Simulation summary

At the DFT (r2SCAN) level, MgRh6In5 in Cmmm shows a ⟨V_Bader⟩(Mg) of 5.3 Å³, a ⟨V_Bader⟩(Rh) of 19.0 Å³ and a ⟨V_Bader⟩(In) of 15.0 Å³.
According to DFT (r2SCAN), the strontium magnesium gallium germanide Sr2MgGa4Ge3 in P-4m2 has a ⟨V_Bader⟩(Sr) of 20.3 Å³, a ⟨V_Bader⟩(Mg) of 7.7 Å³, a ⟨V_Bader⟩(Ga) of 24.0 Å³ and a ⟨V_Bader⟩(Ge) of 26.7 Å³.
At the r²SCAN+U level, the silver chromium fluoride Ag3CrF6 in R-3c shows a ⟨V_Bader⟩(Ag) of 19.1 Å³, a ⟨V_Bader⟩(Cr) of 7.4 Å³ and a ⟨V_Bader⟩(F) of 13.1 Å³.
According to DFT (r2SCAN), the rubidium zinc fluoride Rb2Zn3F8 in C2/m has a ⟨V_Bader⟩(Rb) of 26.3 Å³, a ⟨V_Bader⟩(Zn) of 9.0 Å³ and a ⟨V_Bader⟩(F) of 15.4 Å³.
According to DFT (r2SCAN), the scandium titanium boride Sc2TiB6 in P6/mmm has a ⟨V_Bader⟩(Sc) of 9.0 Å³, a ⟨V_Bader⟩(Ti) of 9.1 Å³ and a ⟨V_Bader⟩(B) of 9.7 Å³.
According to r²SCAN+rVV10, CsPbCdCl5 in C2/c has a ⟨V_Bader⟩(Cs) of 38.9 Å³, a ⟨V_Bader⟩(Pb) of 24.5 Å³, a ⟨V_Bader⟩(Cd) of 20.4 Å³ and a ⟨V_Bader⟩(Cl) of 36.2 Å³.
According to r²SCAN+rVV10, alpha-V2O5 in Pmmn has a ⟨V_Bader⟩(V) of 6.8 Å³ and a ⟨V_Bader⟩(O) of 14.2 Å³.
At the DFT (r2SCAN) level, Sc5Ni4Ga in P4/mmm shows a ⟨V_Bader⟩(Sc) of 11.1 Å³, a ⟨V_Bader⟩(Ni) of 20.7 Å³ and a ⟨V_Bader⟩(Ga) of 23.9 Å³.
According to r²SCAN+rVV10, the strontium bismuth gold telluride SrBiAuTe3 in P21/m has a ⟨V_Bader⟩(Sr) of 20.4 Å³, a ⟨V_Bader⟩(Bi) of 25.5 Å³, a ⟨V_Bader⟩(Au) of 23.8 Å³ and a ⟨V_Bader⟩(Te) of 40.8 Å³.
At the DFT (r2SCAN) level, the terbium rhenium oxide Tb3ReO7 in Amm2 shows a ⟨V_Bader⟩(Tb) of 13.8 Å³, a ⟨V_Bader⟩(Re) of 10.3 Å³ and a ⟨V_Bader⟩(O) of 13.1 Å³.
According to DFT (r2SCAN), RaRuF6 in R-3m has a ⟨V_Bader⟩(Ra) of 26.4 Å³, a ⟨V_Bader⟩(Ru) of 10.4 Å³ and a ⟨V_Bader⟩(F) of 14.4 Å³.
At the DFT (r2SCAN) level, Ca3GaAlSn2 intermetallic in Imm2 shows a ⟨V_Bader⟩(Ca) of 16.1 Å³, a ⟨V_Bader⟩(Ga) of 31.7 Å³, a ⟨V_Bader⟩(Al) of 19.5 Å³ and a ⟨V_Bader⟩(Sn) of 47.2 Å³.
At the DFT (r2SCAN) level, Ca4InSi in C2/c shows a ⟨V_Bader⟩(Ca) of 18.1 Å³, a ⟨V_Bader⟩(In) of 73.3 Å³ and a ⟨V_Bader⟩(Si) of 40.1 Å³.
At the DFT (r2SCAN) level, Y2Pt5Cu2Ga in P4/mbm shows a ⟨V_Bader⟩(Y) of 13.6 Å³, a ⟨V_Bader⟩(Pt) of 20.6 Å³, a ⟨V_Bader⟩(Cu) of 11.0 Å³ and a ⟨V_Bader⟩(Ga) of 13.4 Å³.
At the DFT (r2SCAN) level, SrMg2In intermetallic in P4/nmm shows a ⟨V_Bader⟩(Sr) of 22.7 Å³, a ⟨V_Bader⟩(Mg) of 21.3 Å³ and a ⟨V_Bader⟩(In) of 54.8 Å³.
According to DFT (r2SCAN), Mg3Ag4Al in R-3m has a ⟨V_Bader⟩(Mg) of 6.1 Å³, a ⟨V_Bader⟩(Ag) of 26.9 Å³ and a ⟨V_Bader⟩(Al) of 13.4 Å³.
According to DFT (r2SCAN), the potassium copper rhenium oxide KCuRe2O8 in P-3 has a ⟨V_Bader⟩(K) of 19.4 Å³, a ⟨V_Bader⟩(Cu) of 9.7 Å³, a ⟨V_Bader⟩(Re) of 12.4 Å³ and a ⟨V_Bader⟩(O) of 17.2 Å³.
At the DFT (r2SCAN) level, the lutetium cobalt boride Lu4CoB13 in P4/mnc shows a ⟨V_Bader⟩(Lu) of 11.8 Å³, a ⟨V_Bader⟩(Co) of 10.1 Å³ and a ⟨V_Bader⟩(B) of 9.0 Å³.
At the DFT (r2SCAN) level, MgTi2Pd8 intermetallic in C2/m shows a ⟨V_Bader⟩(Mg) of 5.6 Å³, a ⟨V_Bader⟩(Ti) of 9.4 Å³ and a ⟨V_Bader⟩(Pd) of 17.8 Å³.
At the DFT (r2SCAN) level, ScMgZnGa intermetallic in F-43m shows a ⟨V_Bader⟩(Sc) of 12.3 Å³, a ⟨V_Bader⟩(Mg) of 6.1 Å³, a ⟨V_Bader⟩(Zn) of 24.4 Å³ and a ⟨V_Bader⟩(Ga) of 28.5 Å³.
At the r²SCAN+rVV10 level, Sr2HfCl8 in C2/m shows a ⟨V_Bader⟩(Sr) of 19.0 Å³, a ⟨V_Bader⟩(Hf) of 11.3 Å³ and a ⟨V_Bader⟩(Cl) of 32.2 Å³.
According to DFT (r2SCAN), Na5CoO2S in P4/mmm has a ⟨V_Bader⟩(Na) of 9.8 Å³, a ⟨V_Bader⟩(Co) of 35.2 Å³, a ⟨V_Bader⟩(O) of 18.1 Å³ and a ⟨V_Bader⟩(S) of 45.3 Å³.
According to DFT (r2SCAN), Ag2Hf(PO4)2 in P-3 has a ⟨V_Bader⟩(Ag) of 21.3 Å³, a ⟨V_Bader⟩(Hf) of 9.9 Å³, a ⟨V_Bader⟩(P) of 2.7 Å³ and a ⟨V_Bader⟩(O) of 14.9 Å³.
At the r²SCAN+rVV10 level, Rb2BrF in P4/nmm shows a ⟨V_Bader⟩(Rb) of 28.2 Å³, a ⟨V_Bader⟩(Br) of 50.2 Å³ and a ⟨V_Bader⟩(F) of 17.2 Å³.